Computed values

formula & space group & theory & lightness (L*) & a* coordinate in CIELAB color space & CIE 1976 b* coordinate & metric chroma C*ab \\
\hline
rhombohedral Zr₆SbN & R3̄ & DFT-r2SCAN & 77 & -1 & -1 & 1 \\